Task: estimate the RPBE result for Bi2Mo2O9 (P21/c).
Answer: volume of the conventional unit cell (Z = 8) 1745 Å³

Task: estimate the r2SCAN result for rhombohedral TiTaC2 (R-3m).
Answer: unit cell volume (hexagonal axes) 127.8 Å³, number of atoms in the cell 12 and volume per atom 10.65 Å³